Computed values

V3W3B4 [Amm2] was studied in r2SCAN, where its cell volume equals 211.4 Å³, its number of atoms in the cell equals 20 and its volume per atom equals 10.57 Å³.
zincblende GaAs [F-43m] was studied in PBE+D3, where its unit cell volume equals 189.1 Å³, its number of formula units Z equals 4 and its volume per atom equals 23.64 Å³.
Li6NiFe(CO3)2(PO4)2 [Pm] was studied in r²SCAN+U, where its cell volume V (26 atoms) equals 261.0 Å³.
LiIn2AsTe2 [I-4m2] was studied in BEEF-vdW, where its volume of the conventional unit cell (12 atoms) equals 393.7 Å³.
Y3LiCu2 [P4/mmm] was studied in r2SCAN, where its cell volume equals 134.6 Å³ and its number of atoms in the cell equals 6.
BaTaO3 [Pm-3m] was studied in PBEsol, where its unit cell volume (Z = 1) equals 67.55 Å³.
Within r2SCAN, Pb2SiO4 [C2] is found to have a cell volume of 253.3 Å³ and a number of formula units Z of 2.
Ga2TeSe [P63mc] was studied in PET-MAD-S 1.6+D3(BJ) (machine-learned potential), where its unit cell volume equals 217.8 Å³, its number of formula units Z equals 2 and its volume per atom equals 27.22 Å³.